Computed values

Ti4Ni5Cu (space group P4/mmm) was studied in DFT-r2SCAN, where its product of resistivity and electron mean free path along the least favourable axis equals 30.7 ×10⁻¹⁶ Ω m². ScCu5Al7 (space group Imm2) was studied in DFT-r2SCAN, where its product of resistivity and electron mean free path along the least favourable axis equals 24.1 ×10⁻¹⁶ Ω m². Within DFT-r2SCAN, ZrTa$_{2}$N$_{4}$ (space group Cmcm, No. 63) is found to have a product of resistivity and electron mean free path along the least favourable axis of 22.3 ×10⁻¹⁶ Ω m². VPtGa (space group Cmmm) was studied in DFT-r2SCAN, where its product of resistivity and electron mean free path along the least favourable axis equals 22.8 ×10⁻¹⁶ Ω m² and its transport spin polarization equals -12 %. Within DFT-r2SCAN, Y$_{4}$Ru$_{3}$Pd (space group P4/mmm, No. 123) is found to have a product of resistivity and electron mean free path along the least favourable axis of 13.6 ×10⁻¹⁶ Ω m². Within DFT-r2SCAN, Ni15AlGe4 (space group P4/mmm) is found to have a product of resistivity and electron mean free path along the least favourable axis of 46.6 ×10⁻¹⁶ Ω m² and a transport spin polarization of 27 %. Rb$_{3}$Cu$_{8}$S$_{6}$ (space group C2/m, No. 12) was studied in DFT-r2SCAN, where its product of resistivity and electron mean free path along the least favourable axis equals 410 ×10⁻¹⁶ Ω m². CuAuZn$_{4}$ (space group C2/m, No. 12) was studied in DFT-r2SCAN, where its product of resistivity and electron mean free path along the least favourable axis equals 10.4 ×10⁻¹⁶ Ω m². Hf2Mn (space group Cmcm) was studied in DFT-r2SCAN, where its product of resistivity and electron mean free path along the least favourable axis equals 26.0 ×10⁻¹⁶ Ω m² and its transport spin polarization equals -13 %. WRhP$_{2}$ (space group P6$_{3}$/mmc, No. 194) was studied in DFT-r2SCAN, where its product of resistivity and electron mean free path along the least favourable axis equals 14.4 ×10⁻¹⁶ Ω m². Within DFT-r2SCAN, La$_{2}$Cu$_{2}$Ag$_{3}$ (space group C2/m, No. 12) is found to have a product of resistivity and electron mean free path along the least favourable axis of 24.5 ×10⁻¹⁶ Ω m². Within DFT-r2SCAN, CaPd$_{2}$In$_{5}$ (space group Immm, No. 71) is found to have a product of resistivity and electron mean free path along the least favourable axis of 21.6 ×10⁻¹⁶ Ω m². Pd$_{3}$Ga (space group Cmcm, No. 63) was studied in DFT-r2SCAN, where its product of resistivity and electron mean free path along the least favourable axis equals 15.0 ×10⁻¹⁶ Ω m². Ti$_{3}$CSb (space group Cmcm, No. 63) was studied in DFT-r2SCAN, where its product of resistivity and electron mean free path along the least favourable axis equals 30.0 ×10⁻¹⁶ Ω m². Within DFT-r2SCAN, TiTa$_{3}$Nb$_{6}$ (space group P2$_{1}$/m, No. 11) is found to have a product of resistivity and electron mean free path along the least favourable axis of 10.3 ×10⁻¹⁶ Ω m². Y$_{3}$Mg$_{2}$Zr$_{2}$ (space group Cmmm, No. 65) was studied in DFT-r2SCAN, where its product of resistivity and electron mean free path along the least favourable axis equals 30.7 ×10⁻¹⁶ Ω m². Ta2AlC MAX phase (space group P63/mmc) was studied in DFT-r2SCAN, where its product of resistivity and electron mean free path along the least favourable axis equals 49.3 ×10⁻¹⁶ Ω m². Within DFT-r2SCAN, La$_{2}$AuGa (space group P2$_{1}$/m, No. 11) is found to have a product of resistivity and electron mean free path along the least favourable axis of 35.8 ×10⁻¹⁶ Ω m². Ca$_{3}$Au$_{8}$Al$_{3}$ (space group C2/m, No. 12) was studied in DFT-r2SCAN, where its product of resistivity and electron mean free path along the least favourable axis equals 25.3 ×10⁻¹⁶ Ω m². Ni2Ir (space group P-3m1) was studied in DFT-r2SCAN, where its product of resistivity and electron mean free path along the least favourable axis equals 7.76 ×10⁻¹⁶ Ω m² and its transport spin polarization equals 21 %. BaAuInGa$_{2}$ (space group Imm2, No. 44) was studied in DFT-r2SCAN, where its product of resistivity and electron mean free path along the least favourable axis equals 22.3 ×10⁻¹⁶ Ω m². Within DFT-r2SCAN, Ni$_{8}$Si (space group I4/mmm, No. 139) is found to have a product of resistivity and electron mean free path along the least favourable axis of 7.86 ×10⁻¹⁶ Ω m² and a transport spin polarization of 38 %. Sr$_{4}$CuAg$_{3}$ (space group Pmm2, No. 25) was studied in DFT-r2SCAN, where its product of resistivity and electron mean free path along the least favourable axis equals 28.2 ×10⁻¹⁶ Ω m². Y$_{2}$MgCu$_{4}$Ga$_{3}$ (space group P$\bar{4}$m2, No. 115) was studied in DFT-r2SCAN, where its product of resistivity and electron mean free path along the least favourable axis equals 18.3 ×10⁻¹⁶ Ω m². Within DFT-r2SCAN, La$_{2}$RhN$_{3}$ (space group Immm, No. 71) is found to have a product of resistivity and electron mean free path along the least favourable axis of 85.4 ×10⁻¹⁶ Ω m². Zr$_{2}$NbRu$_{5}$B$_{2}$ (space group P4/mbm, No. 127) was studied in DFT-r2SCAN, where its product of resistivity and electron mean free path along the least favourable axis equals 30.0 ×10⁻¹⁶ Ω m². Within DFT-r2SCAN, Ti6WRu5 (space group Immm) is found to have a product of resistivity and electron mean free path along the least favourable axis of 12.5 ×10⁻¹⁶ Ω m². Sc$_{2}$GaN (space group R$\bar{3}$m, No. 166) was studied in DFT-r2SCAN, where its product of resistivity and electron mean free path along the least favourable axis equals 17.9 ×10⁻¹⁶ Ω m². Within DFT-r2SCAN, Ni$_{3}$Rh$_{2}$ (space group I4/mmm, No. 139) is found to have a product of resistivity and electron mean free path along the least favourable axis of 9.43 ×10⁻¹⁶ Ω m² and a transport spin polarization of 24 %. Within DFT-r2SCAN, Hf$_{4}$C$_{2}$N (space group C2/m, No. 12) is found to have a product of resistivity and electron mean free path along the least favourable axis of 22.0 ×10⁻¹⁶ Ω m². MgPd$_{14}$Ag (space group Amm2, No. 38) was studied in DFT-r2SCAN, where its product of resistivity and electron mean free path along the least favourable axis equals 12.6 ×10⁻¹⁶ Ω m² and its transport spin polarization equals 11 %. Within DFT-r2SCAN, Ca$_{4}$Pd$_{5}$P$_{5}$ (space group Cmcm, No. 63) is found to have a product of resistivity and electron mean free path along the least favourable axis of 40.1 ×10⁻¹⁶ Ω m².